* Pt2IrCoSi2 (P-4m2): PBEsol+DMFT Sommerfeld coefficient γ 13.284 mJ/(mol K²)
* D019 Ir3Mo: PBEsol+DMFT Sommerfeld coefficient γ 7.024 mJ/(mol K²)
* SnAg2Te3 (Cmc2_1): r2SCAN+rVV10 lattice vibrational entropy at 50 K 72.0 J/(mol K), lattice vibrational entropy at 100 K 144.0 J/(mol K), lattice vibrational entropy at 200 K 237.0 J/(mol K), lattice vibrational entropy at 298 K 294.6 J/(mol K), lattice vibrational entropy at 600 K 397.8 J/(mol K), lattice vibrational entropy at 1000 K 474.0 J/(mol K)
* Sn8RhLa4 (Pmm2): DFT (r2SCAN) E_hull 32 meV/atom, E_coh per atom 4.38 eV per atom, D(E_F) 0.51 per eV per atom, bare Sommerfeld coefficient 15.6 mJ/(mol K²), calculated density 7.20 g cm⁻³, heat of formation with spin-orbit effects included -0.746 eV per atom